{"compound": "AlNiMoTa", "space_group": "F-43m", "method": "LDA", "density of states N(E) averaged over approximately E_F ± 0.2 eV [states/eV per atom]": 0.519, "average Fermi velocity [10⁵ m/s]": 2.645}
{"compound": "AuRbS", "space_group": "Cmcm", "method": "r²SCAN+rVV10", "effective electron mass in the c direction [m_0]": 0.25, "electron m* (∥ b) [m_0]": 0.74, "effective electron mass in the a direction [m_0]": 0.94}
{"compound": "AuPd2RhMg4", "space_group": "R-3m", "method": "r2SCAN", "ΔH_f [eV atom⁻¹]": -0.64}
{"compound": "Hg3Cd2S3Se2", "space_group": "Imm2", "method": "optB88-vdW", "theoretical energy gap [eV]": 0.00}
{"compound": "Hf3KN4", "space_group": "R-3m", "method": "r²SCAN+rVV10", "density [g/cm3]": 9.95, "energy relative to competing phases [meV/atom]": 14, "cohesive energy E_c [eV atom⁻¹]": 6.77, "DOS(E_F) [per eV per atom]": 0.09}
{"compound": "PdLa2Si2", "space_group": "C2/m", "method": "r2SCAN", "EFG tensor eigenvalue V_zz for Pd [×10²¹ V/m²]": 17.6, "EFG asymmetry parameter η at the Pd site": 0.13, "size of the Pd NMR quadrupolar coupling C_Q [MHz]": 281, "highest Pd NQR frequency [MHz]": 83.9}
{"compound": "GaLaSi", "space_group": "P3m1", "method": "r2SCAN", "size of the Ga NMR quadrupolar coupling C_Q [MHz]": 8.30, "highest Ga NQR frequency [MHz]": 4.15, "EFG tensor eigenvalue V_zz for Si [×10²¹ V/m²]": -1.98, "EFG asymmetry parameter η at the Si site": 0.00}
{"compound": "PbSrLi2Cl6", "space_group": "R3", "method": "r²SCAN with spin–orbit coupling", "magnitude of the valence-band spin splitting [meV]": 26, "spin-orbit-induced spin splitting in the conduction band [meV]": 65, "coefficient α of the linear-in-k spin splitting in the conduction band [eV Å]": 0.37}
{"compound": "Pt2Pd4La3Si6", "space_group": "P4mm", "method": "r2SCAN", "V/N [A^3/atom]": 18.3}
{"compound": "Ga2Nb3N", "space_group": "P4_132", "method": "r2SCAN", "number of electrons in occupied 4d states per Nb atom": 4.0, "Nb 4d-band center vs. E_F (occupied states) [eV]": -2.91, "number of electrons in occupied 4s states per Ga atom": 0.9, "Ga 4s-band center vs. E_F (occupied states) [eV]": -7.96, "number of electrons in occupied 4p states per Ga atom": 2.2, "Ga 4p-band center vs. E_F (occupied states) [eV]": -3.91}
{"compound": "4H-zinc sulfide", "space_group": "P6_3mc", "system": "Cl_S, site 2b at 1/3 2/3 0.44", "experimental value": "ZnS (phase not stated): defect level below the conduction band 0.1 eV (for Cl, donor, Cl on S site)", "method": "HSE06", "ε(0/+) − E_v [eV]": 3.37, "E_c − ε(0/+) [eV]": 0.04, "ε(-/0) − E_v [eV]": 3.39, "E_c − ε(-/0) [eV]": 0.02}
{"compound": "Mn3Li2O7", "space_group": "P-1", "method": "r²SCAN+U", "V/N [A^3/atom]": 9.9}
{"compound": "Zn16Ti", "space_group": "Cmcm", "method": "r2SCAN", "imaginary part of the interband dielectric function at 3 eV": 21, "imaginary part of the interband dielectric function at 5 eV": 3.5}
{"compound": "Ga2ZnPdSc4", "space_group": "R-3m", "method": "r2SCAN", "stiffness coefficient c11 [GPa]": 168, "stiffness coefficient c12 [GPa]": 62.3, "stiffness coefficient c13 [GPa]": 48.9, "stiffness coefficient c33 [GPa]": 183, "stiffness coefficient c44 [GPa]": 41.1, "stiffness coefficient c14 [GPa]": -17.3}
{"compound": "HfY/a-Al2O3", "method": "r²SCAN with HSE06 band edges", "remark": "a learned potential made the glass; doubtful", "Schottky barrier height for holes [eV]": 4.949}
{"compound": "Fe2Ta", "space_group": "P6_3/mmc", "experimental value": "formation enthalpy -57.8 kJ/mol", "method": "rev-vdW-DF2", "ΔH_f [eV atom⁻¹]": -0.24}
{"compound": "AlNiPtCo2Si", "space_group": "I2_12_12_1", "method": "PBEsol", "remark": "without LO-TO splitting", "highest optical phonon frequency at Γ [cm-1]": 436}
{"compound": "SnRhY2", "space_group": "P2_1/m", "method": "r2SCAN", "Fermi-level DOS including spin-orbit effects [per eV per atom]": 0.42}
{"compound": "Rb2AgAlBr6", "space_group": "Fm-3m", "system": "on the lattice of Rb2AgAlCl6", "method": "HISS", "theoretical energy gap [eV]": 2.98}
{"compound": "Sc3YS6", "space_group": "P2_1/m", "method": "r²SCAN with spin–orbit coupling", "remark": "The undoped crystal's own electrons and holes change the coefficient by 10 μV/K or more up to 10¹⁸ per cm³ at 900 K, and the second set's often at heavier doping and lower temperature too. Those values hang on the gap, and on giving electrons and holes the same relaxation time. r2SCAN usually makes a gap too narrow. HSE06 gives these bands a gap of 1.55 eV", "undoped Seebeck coefficient α at 600 K (scattering rate ∝ DOS) [uV/K]": 233, "undoped Seebeck coefficient α at 900 K (scattering rate ∝ DOS) [uV/K]": 125}
{"compound": "NiYSi", "space_group": "Pnma", "method": "r2SCAN", "magnetization M [Bohr magnetons per atom]": 0.00}
{"compound": "C11H10Cu2I2N2S", "space_group": "P-1", "method": "HSE06", "theoretical electronic band gap of a single layer [eV]": 2.77}
{"compound": "As2Te2Se", "space_group": "R-3m", "method": "r²SCAN+rVV10", "wavenumber shift per unit pressure of the highest-lying mode [cm-1/GPa]": 2.1, "−∂ln ν/∂ln V for the topmost phonon mode": 0.30, "minimum of −∂ln ω_i/∂ln V over modes with ω_i ≥ 50 cm-1": 0.01, "bulk modulus [GPa]": 31}
{"compound": "GeO", "space_group": "Pca21", "system": "Ni on Ge's site", "method": "r²SCAN+rVV10 with HSE06 band edges", "number of unpaired electrons in the 0 charge state": 2, "number of unpaired electrons in the -1 charge state": 1, "number of unpaired electrons in the -2 charge state": 0.00}